First-principles data

compound & space group & case & method & remark & result \\
\hline
titanium aluminum carbide Ti2Al2C3 & C2/m & - & PBEsol & - & atomic volume 11.2 Å³ per atom \\
Pr-Cu-Sn compound PrCuSn & P63/mmc & - & r2SCAN & - & ε_2 at 3 eV excluding the intraband (Drude) term 11; ε_2 at 5 eV excluding the intraband (Drude) term 9.7 \\
Y-Pd-In compound YPd2In7 & I4/mmm & - & r2SCAN & - & number of 4d electrons per yttrium atom in filled states 2.4; E_F-referenced center of mass of the occupied Y 4d partial DOS -2.32 eV; number of 4d electrons per palladium atom in filled states 9.3; E_F-referenced center of mass of the occupied Pd 4d partial DOS -3.52 eV; number of 5s electrons per indium atom in filled states 1.1; E_F-referenced center of mass of the occupied In 5s partial DOS -5.74 eV \\
AgGaSiS4 & I-4 & N on S's site & r2SCAN with HSE06 band edges & further charges may be stable & unpaired-spin count for q = 0 1; unpaired-spin count for q = -1 0.00 \\
titanium tin selenide TiSn2Se6 & C2/m & - & MS1 & doubtful: the gap is so narrow that the bands may be crossed or inverted & computed E_g 0.11 eV \\
strontium nickel silicide SrNiSi2 & R3m & - & PBEsol & - & elastic constant C13 43.95 GPa; elastic constant C33 110.5 GPa; elastic constant C44 39.76 GPa; Poisson's ratio ν_H in the Hill approximation 0.278; longitudinal wave velocity of the polycrystalline aggregate 5.686 km s⁻¹; polycrystalline transverse sound velocity 3.155 km s⁻¹ \\
La3RuIn & Pnma & - & r2SCAN & - & density 6.87 g cm⁻³; energy relative to the most stable decomposition products 36 meV/atom; cohesive energy 4.56 eV atom⁻¹; D(E_F) 0.44 per eV per atom \\
MnAg5In2 & Pmm2 & - & r2SCAN & - & ΔE_f -0.04 eV atom⁻¹ \\